[r²SCAN] Ca4Au2O [P21/m]: conventional cell volume (14 atoms) = 367.4 Å³
[PBEsol] Ta₂Cr₂C₃ [R-3m]: conventional cell volume (hexagonal axes) = 221.6 Å³, number of atoms in the cell = 21